DFT results

Crystal, Symmetry, Functional, B0 [GPa]
Ca3PdPt2, Cmmm, r2SCAN meta-GGA, 73
Au5InSb, P4/mmm, r2SCAN meta-GGA, 107